compound & space group & functional & remark & result \\
\hline
ErTlTe$_{2}$ & R$\bar{3}$m, No. 166 & MACE-MPA-0 (machine-learned potential) & not the ground state & unit cell volume (hexagonal axes) 418.1 Å³; number of formula units Z 3 \\
PbPd$_{2}$ & P6$_{3}$/mmc, No. 194 & EAM (force field) & - & unit cell volume 117.1 Å³; number of formula units Z 2 \\
AlScO$_{3}$ & R3c, No. 161 & GGA-PBEsol & - & unit cell volume (hexagonal axes, Z = 6) 292.6 Å³ \\
ZrGeO$_{4}$ & Cmmm, No. 65 & GGA-PBEsol & - & unit cell volume 133.6 Å³; number of formula units Z 2; volume per atom 11.13 Å³ \\